Computed values

Task: estimate the r²SCAN result for Mg7NaK6H8F13 (space group Cm, no. 8).
Answer: formation energy from the elements -2.35 eV atom⁻¹

Q: What does r2SCAN+U give for Al3CoBe2O8 (space group P21/c, no. 14) (spin-unpolarized)?
A: The formation energy from the elements is -2.93 eV atom⁻¹.

Q: What does r²SCAN give for Zr4CN (space group I41md, no. 109)?
A: The formation energy from the elements is -1.04 eV atom⁻¹.

Q: What does r2SCAN+rVV10 give for InFr3Sb2 (space group Ibam, no. 72)?
A: The formation energy from the elements is -0.55 eV atom⁻¹.